Cu3Ru5V (Imm2, orthorhombic) by hybrid DFT (HSE06) => density of states within about 0.4 eV of the Fermi level 0.595 states/eV per atom
CuMoTi2 (P4/mmm, tetragonal) by MS1 => formation energy -0.15 eV/atom
Ca4K2O21Si8 (P-1, triclinic) by DFT (r2SCAN) => magnetic moment 0.00 μB/atom
MoNi12Sb3 (P4/mmm, tetragonal) by r²SCAN + SOC => orbital moments (spins along a, Mo) -0.008 μB
AgMnNNi2 (P4/mmm, tetragonal) by DFT (r2SCAN) => reflectance (450 nm) 42 %, reflectance (550 nm) 46 %, reflectance (633 nm) 55 %, reflectance (650 nm) 54 %
Al5Pt3Si (C2/c, monoclinic) by DFT (r2SCAN) => width of hyperbolic range 0.00 eV, mean interband ε2 from 800 to 2500 nm 34
La3In on 3C-SiC(001) by r²SCAN with HSE06 band edges (remark: this method failed its lab check) => electron barrier 0.43 eV, hole barrier 1.79 eV
AgCu5Zn2 (Amm2, orthorhombic) by DFT (r2SCAN) => formation energy -0.02 eV/atom
ordered AlSI0.5Br0.5 (Cm, monoclinic), strained +2.4% in shear between [010] and [100] by PET-OMat-S+D3(BJ) (machine-learned potential) => lowest optical phonon at the zone centre (negative if imaginary) 37.05 cm⁻¹
Br2CdH2O2Yb (P3m1, trigonal) by r²SCAN+rVV10 => plasma frequency 0.96 eV, rms Fermi velocity 1.08 ×10⁵ m/s, resistivity times mean free path 137 ×10⁻¹⁶ Ω m², lowest plasma frequency 0.29 eV, highest plasma frequency 1.16 eV, resistivity times mean free path along best axis 97.7 ×10⁻¹⁶ Ω m²
AlCa2LaO (P4/mmm, tetragonal) by DFT (r2SCAN) => field gradient Vzz (Ca) -2.45 ×10²¹ V/m², field gradient's asymmetry (Ca) 0.43, quadrupole coupling size (Ca) 2.42 MHz, highest NQR line (Ca) 0.508 MHz, field gradient Vzz (La) -3.77 ×10²¹ V/m², field gradient's asymmetry (La) 0.00
EuO2Rb (R-3m, rhombohedral), T = 300 K by DFT (r2SCAN) => median speed (heat carriers along the worst direction) 1.6 km/s, median lifetime (heat carriers along the worst direction) 12 ps
Ni2Ru3Ir6 (P-1) by DFT (r2SCAN) => states at the Fermi level per eV per atom of its element (Ni 3d) 1.16, states at the Fermi level per eV per atom of its element (Ru 4d) 1.06, states at the Fermi level per eV per atom of its element (Ir 5d) 0.88
BGaNb4 (P4/mcc, tetragonal) by DFT (r2SCAN) => resistivity times mean free path along worst axis 18.6 ×10⁻¹⁶ Ω m²
C6H8FNS2 (P41, tetragonal) by HSE06+D3 => density 1.626 g/cm³, mean distance to the nearest neighbour 1.178 Å, lattice constant a 6.848 Å, lattice constant c 15.44 Å, mean distance from the S site to its 2 nearest neighbours 1.802 Å
Ca2CeHfN4 (P2/m, monoclinic) by DFT (r2SCAN) => energy above hull 33 meV/atom, cohesive energy 5.84 eV/atom, density 6.61 g/cm³, formation energy with spin-orbit coupling -1.638 eV/atom
Fe3MnS4 (P-43m, cubic) by DFT (r2SCAN) => formation energy -0.59 eV/atom
MnRh5Zn6 (Immm, orthorhombic) by DFT (r2SCAN) => nearest neighbours (Rh–Zn) 2.53 Å, nearest neighbours (Mn–Zn) 2.66 Å
Heusler MnCo2Si (Fm-3m), Au substituting for Si, 25% Au by DFT (PBEsol) => density of states within about 0.4 eV of the Fermi level 0.644 states/eV per atom, spin polarisation near the Fermi level 29.09 %, net spin moment of the cell 17.73 μB, largest spin moment on one atom 3.012 μB
IrLa2O6Zn (P21/c, monoclinic) by DFT (r2SCAN) (remark: without LO-TO splitting) => highest zone-center phonon 666 cm-1
Cu2(SO4)3 (R-3) by DFT (r2SCAN) => elastic constant (C11) 104 GPa, elastic constant (C12) 23.6 GPa, elastic constant (C13) 40.8 GPa, elastic constant (C33) 101 GPa, elastic constant (C44) 41.5 GPa, elastic constant (C14) -5.9 GPa
(010)-oriented NiPt3 surface (Cmmm, orthorhombic), top layer NiPt, then 2 Pt by DFT (r2SCAN) => work function 5.24 eV
amorphous SrTiO3, substitutional gallium on the titanium site (Ga_Ti), site average by hybrid DFT (HSE06) (remark: this method missed its lab check; a learned potential made the glass; only 1 of 6 sites gave a value) => vertical level above valence band (charge -1 to 0) 0.11 eV, vertical level below conduction band (charge -1 to 0) 4.53 eV
ordered In0.75Ga0.25Se (R3m, rhombohedral) by r²SCAN+D3(BJ) => theoretical widest gap near the Fermi level 0.784 eV, theoretical gap between filled and empty levels 0.784 eV